DFT results

1. CaAuLi (Imm2, no. 44): PBEsol cell volume V 255.6 Å³, number of formula units Z 4, volume per atom 21.30 Å³
2. Ag4CuAl5 (P4/mmm): PET-OMat-S (machine-learned potential) unit-cell volume 161.9 Å³, number of atoms in the cell 10
3. Mg<sub>2</sub>InSc<sub>3</sub>Cu<sub>6</sub> (Immm, no. 71): HSE12s conventional cell volume 399.2 Å³, number of atoms in the cell 24
4. Mg3Pd13Sb2 (I4/mmm): r2SCAN unit cell volume (36 atoms) 593.3 Å³
5. Ag<sub>2</sub>Al<sub>2</sub>TeSe<sub>3</sub> (Pm, no. 6): MS1 unit cell volume 213.0 Å³, number of formula units Z 1, volume per atom 26.63 Å³
6. Cu<sub>4</sub>Hg<sub>2</sub>PbGeS<sub>6</sub>Se<sub>2</sub> (Cm, no. 8): r2SCAN conventional cell volume (Z = 2) 699.3 Å³
7. SrGa<sub>3</sub>Al (I4mm, no. 107): OFR2 conventional cell volume 207.8 Å³, number of formula units Z 2
8. CsCl-type SmRh: PET-OMat-S (machine-learned potential) unit cell volume (2 atoms) 42.91 Å³, volume per atom 21.46 Å³
9. Ba2SO (P4/mmm): PBEsol cell volume 107.8 Å³, number of atoms in the cell 4
10. PdCuAuZn (F-43m, no. 216): r2SCAN volume of the conventional unit cell (Z = 4) 227.7 Å³, volume per atom 14.23 Å³
11. Sr<sub>2</sub>BiNbO<sub>6</sub> (P4/mmm, no. 123): PBE unit cell volume 155.7 Å³, number of formula units Z 1, volume per atom 15.57 Å³
12. Hf<sub>3</sub>CoRh<sub>2</sub>Bi<sub>3</sub> (Pnma, no. 62): r2SCAN unit cell volume 737.6 Å³, number of atoms in the cell 36
13. NbV2P (Cmcm): PBEsol unit cell volume 220.3 Å³, number of formula units Z 4
14. NiFe2SiO6 (P21/c): r2SCAN+U cell volume 441.6 Å³, number of atoms in the cell 40, volume per atom 11.04 Å³
15. Ni<sub>2</sub>CrSe<sub>4</sub> (C2/m, no. 12): r2SCAN unit cell volume (Z = 2) 252.1 Å³
16. PbVAsO6 (P312): HSE06 cell volume (Z = 1) 114.7 Å³
17. Sc<sub>2</sub>Sn<sub>5</sub>O<sub>13</sub> (P-1, no. 2): HSE06 unit cell volume 482.4 Å³, number of atoms in the cell 40
18. Sn<sub>4</sub>As<sub>3</sub> (R-3m, no. 166): HSE06 unit cell volume (hexagonal axes, Z = 3) 537.6 Å³
19. Li2PdIn (F-43m): r2SCAN cell volume 257.1 Å³, number of atoms in the cell 16, volume per atom 16.07 Å³
20. Y<sub>3</sub>CuGe<sub>3</sub> (C2/m, no. 12): r2SCAN cell volume V 586.3 Å³, number of atoms in the cell 28, volume per atom 20.94 Å³
21. VWCP (R3m, no. 160): LAK unit cell volume (hexagonal axes, 12 atoms) 147.5 Å³, volume per atom 12.29 Å³
22. beta-GeTe: r2SCAN conventional cell volume (Z = 4) 212.8 Å³, volume per atom 26.60 Å³
23. Co<sub>2</sub>AlSi<sub>2</sub> (P-3m1, no. 164): OFR2 volume of the unit cell 60.00 Å³, number of atoms in the cell 5
24. LiTaO<sub>3</sub> (R-3c, no. 167): r2SCAN volume of the unit cell (hexagonal axes, Z = 6) 318.1 Å³, volume per atom 10.60 Å³